Calculated properties

N12-SX run on triclinic VCsOBrCl3 (P1, #1), ε_biax = -1% in the (100) plane finished: computed band gap = 2.16 eV
HSE06 run on rhombohedral SrCrSnP3O12 (R-3, #148) finished: computed band gap = 5.38 eV